DFT results

Compound  Space group  System  Functional  Result
Cr2ZnN  P63/mmc  double counting: following, bands: r2scan, kelvin: 600  r²SCAN+DMFT at 600 K, paramagnetic  paramagnet's gap by DMFT 0.0 eV; paramagnet's largest lasting local moment along one axis by DMFT 0.51 μB; largest instantaneous local moment along one axis by DMFT 2.07 μB
V₃CP  Cmcm, no. 63  -  PBEsol+DMFT at 600 K with a fixed double counting, paramagnetic  paramagnet's gap by DMFT 0.0 eV; mass enhancement by DMFT 1.25; electronic heat capacity coefficient γ by DMFT, per formula unit 11.6 mJ/(mol K²); largest instantaneous local moment along one axis by DMFT 1.82 μB; paramagnet's largest lasting local moment along one axis by DMFT 0.16 μB
Heusler Co2FeGe  Fm-3m  double counting: fixed, bands: r2scan, kelvin: 600  r²SCAN+DMFT at 600 K with a fixed double counting, paramagnetic  paramagnet's gap by DMFT 0.0 eV; paramagnet's largest lasting local moment along one axis by DMFT 2.56 μB; largest instantaneous local moment along one axis by DMFT 2.76 μB
Zr8Co2N  C2/m  -  PBEsol+DMFT at 600 K with a fixed double counting, paramagnetic  paramagnet's gap by DMFT 0.0 eV; mass enhancement by DMFT 1.05; electronic heat capacity coefficient γ by DMFT, per formula unit 29.4 mJ/(mol K²); largest instantaneous local moment along one axis by DMFT 1.43 μB; paramagnet's largest lasting local moment along one axis by DMFT 0.11 μB
TiMo₄Co₃  R3̄m, no. 166  j: 0.45, double counting: fixed, kelvin: 600  PBEsol+DMFT at 600 K with J = 0.45 eV and a fixed double counting, paramagnetic  paramagnet's gap by DMFT 0.0 eV; mass enhancement by DMFT 1.60; electronic heat capacity coefficient γ by DMFT, per formula unit 64.2 mJ/(mol K²); paramagnet's largest lasting local moment along one axis by DMFT 0.60 μB; largest instantaneous local moment along one axis by DMFT 1.77 μB
Cu₂NiAlSe₄  I4̄, no. 82  double counting: fixed, bands: pbesol, kelvin: 600  PBEsol+DMFT at 600 K with a fixed double counting, paramagnetic  paramagnet's gap by DMFT 0.0 eV; mass enhancement by DMFT 1.45; electronic heat capacity coefficient γ by DMFT, per formula unit 19.7 mJ/(mol K²); paramagnet's largest lasting local moment along one axis by DMFT 0.47 μB; largest instantaneous local moment along one axis by DMFT 1.12 μB
Lu₃Fe₆Ge₂SiC₃  Cmcm, no. 63  double counting: fixed, bands: pbesol, kelvin: 600  PBEsol+DMFT at 600 K with a fixed double counting, paramagnetic  paramagnet's gap by DMFT 0.0 eV; mass enhancement by DMFT 2.00; electronic heat capacity coefficient γ by DMFT, per formula unit 98.9 mJ/(mol K²); paramagnet's largest lasting local moment along one axis by DMFT 0.69 μB; largest instantaneous local moment along one axis by DMFT 1.85 μB
FeCo₄In₅  P4/mmm, no. 123  -  PBEsol+DMFT at 600 K with a fixed double counting, paramagnetic  paramagnet's gap by DMFT 0.0 eV; largest instantaneous local moment along one axis by DMFT 2.41 μB; lasting local moment by DMFT 2.05 μB
NbMn₂  P6₃/mmc, no. 194  j: 0.9, double counting: fixed, bands: r2scan, kelvin: 600  r²SCAN+DMFT at 600 K with J = 0.9 eV and a fixed double counting, paramagnetic  paramagnet's gap by DMFT 0.0 eV; paramagnet's largest lasting local moment along one axis by DMFT 1.59 μB; largest instantaneous local moment along one axis by DMFT 2.62 μB
ScNbFe₃Ge  P6₃mc, no. 186  double counting: fixed, bands: pbesol, kelvin: 600  PBEsol+DMFT at 600 K with a fixed double counting, paramagnetic  paramagnet's gap by DMFT 0.0 eV; mass enhancement by DMFT 2.64; electronic heat capacity coefficient γ by DMFT, per formula unit 99.3 mJ/(mol K²); paramagnet's largest lasting local moment along one axis by DMFT 1.10 μB; largest instantaneous local moment along one axis by DMFT 2.05 μB
VMo₃Se₈  P6̄m2, no. 187  -  r²SCAN+DMFT at 600 K with a fixed double counting, paramagnetic  paramagnet's gap by DMFT 0.0 eV; instantaneous local moment by DMFT 1.84 μB; lasting local moment by DMFT 0.58 μB
Ni3Pd13Te2  P4/mmm  -  r²SCAN+DMFT at 600 K with a fixed double counting, paramagnetic  paramagnet's gap by DMFT 0.0 eV; largest instantaneous local moment along one axis by DMFT 1.05 μB; paramagnet's largest lasting local moment along one axis by DMFT 0.84 μB
C36 NbZn₂  P6₃/mmc, no. 194  -  PBEsol+DMFT at 600 K with a fixed double counting, paramagnetic  paramagnet's gap by DMFT 0.0 eV; mass enhancement by DMFT 1.10; electronic heat capacity coefficient γ by DMFT, per formula unit 2.2 mJ/(mol K²); instantaneous local moment by DMFT 1.778 μB; lasting local moment by DMFT 0.12 μB
Ni₂Pd₃  P3̄m1, no. 164  u: 3.0, double counting: fixed, bands: r2scan, kelvin: 600  r²SCAN+DMFT at 600 K with U = 3 eV and a fixed double counting, paramagnetic  paramagnet's gap by DMFT 0.0 eV; paramagnet's largest lasting local moment along one axis by DMFT 0.52 μB; largest instantaneous local moment along one axis by DMFT 1.12 μB
Fe₂Al₉  P2₁/c, no. 14  -  PBEsol+DMFT at 600 K with a fixed double counting, paramagnetic  paramagnet's gap by DMFT 0.0 eV; mass enhancement by DMFT 1.17; electronic heat capacity coefficient γ by DMFT, per formula unit 17.1 mJ/(mol K²); largest instantaneous local moment along one axis by DMFT 1.61 μB; paramagnet's largest lasting local moment along one axis by DMFT 0.19 μB
Y₃ThFe₆Rh₂Ge₈  Cm, no. 8  double counting: fixed, bands: r2scan, kelvin: 600  r²SCAN+DMFT at 600 K with a fixed double counting, paramagnetic  paramagnet's gap by DMFT 0.0 eV; paramagnet's largest lasting local moment along one axis by DMFT 1.38 μB; largest instantaneous local moment along one axis by DMFT 2.15 μB
VPd₂  Cmcm, no. 63  double counting: fixed, bands: pbesol, kelvin: 600  PBEsol+DMFT at 600 K with a fixed double counting, paramagnetic  paramagnet's gap by DMFT 0.0 eV; mass enhancement by DMFT 1.60; electronic heat capacity coefficient γ by DMFT, per formula unit 9.1 mJ/(mol K²); paramagnet's largest lasting local moment along one axis by DMFT 0.80 μB; largest instantaneous local moment along one axis by DMFT 2.17 μB
CoPd7Se8  P-4  double counting: fixed, bands: pbesol, kelvin: 600  PBEsol+DMFT at 600 K with a fixed double counting, paramagnetic  paramagnet's gap by DMFT 0.0 eV; paramagnet's largest lasting local moment along one axis by DMFT 1.26 μB; largest instantaneous local moment along one axis by DMFT 1.59 μB
Ti₂VFe₃  P6₃/mmc, no. 194  double counting: fixed, bands: pbesol, kelvin: 600  PBEsol+DMFT at 600 K with a fixed double counting, paramagnetic  paramagnet's gap by DMFT 0.0 eV; mass enhancement by DMFT 1.42; electronic heat capacity coefficient γ by DMFT, per formula unit 25.5 mJ/(mol K²); paramagnet's largest lasting local moment along one axis by DMFT 0.38 μB; largest instantaneous local moment along one axis by DMFT 1.84 μB
Ni₂Pd₆H  Fm3̄m, no. 225  double counting: fixed, bands: pbesol, kelvin: 600  PBEsol+DMFT at 600 K with a fixed double counting, paramagnetic  paramagnet's gap by DMFT 0.0 eV; mass enhancement by DMFT 1.69; electronic heat capacity coefficient γ by DMFT, per formula unit 57.8 mJ/(mol K²); paramagnet's largest lasting local moment along one axis by DMFT 0.75 μB; largest instantaneous local moment along one axis by DMFT 1.08 μB
D03 TaW₃  -  -  r²SCAN+DMFT at 600 K with a fixed double counting, paramagnetic  paramagnet's gap by DMFT 0.0 eV; mass enhancement by DMFT 1.05; instantaneous local moment by DMFT 1.696 μB; lasting local moment by DMFT 0.04 μB
orthorhombic triiron boride  -  -  PBEsol+DMFT at 600 K with a fixed double counting, paramagnetic  paramagnet's gap by DMFT 0.0 eV; mass enhancement by DMFT 2.97; electronic heat capacity coefficient γ by DMFT, per formula unit 67.6 mJ/(mol K²); largest instantaneous local moment along one axis by DMFT 2.27 μB; paramagnet's largest lasting local moment along one axis by DMFT 1.61 μB
TaNb3Mn8Sn4  Pm-3m  double counting: fixed, bands: r2scan, kelvin: 600  r²SCAN+DMFT at 600 K with a fixed double counting, paramagnetic  paramagnet's gap by DMFT 0.0 eV; paramagnet's largest lasting local moment along one axis by DMFT 0.91 μB; largest instantaneous local moment along one axis by DMFT 2.18 μB
MoCo  P2₁/m, no. 11  double counting: fixed, bands: r2scan, kelvin: 600  r²SCAN+DMFT at 600 K with a fixed double counting, paramagnetic  paramagnet's gap by DMFT 0.0 eV; paramagnet's largest lasting local moment along one axis by DMFT 0.72 μB; largest instantaneous local moment along one axis by DMFT 1.74 μB
Mn2VGa  Fm-3m  -  PBEsol+DMFT at 600 K with a fixed double counting, paramagnetic  paramagnet's gap by DMFT 0.0 eV; mass enhancement by DMFT 3.26; electronic heat capacity coefficient γ by DMFT, per formula unit 44.9 mJ/(mol K²); largest instantaneous local moment along one axis by DMFT 2.61 μB; paramagnet's largest lasting local moment along one axis by DMFT 1.69 μB
Fe₂Co₃Si  P3̄m1, no. 164  double counting: fixed, bands: pbesol, kelvin: 600  PBEsol+DMFT at 600 K with a fixed double counting, paramagnetic  paramagnet's gap by DMFT 0.0 eV; paramagnet's largest lasting local moment along one axis by DMFT 2.52 μB; largest instantaneous local moment along one axis by DMFT 2.74 μB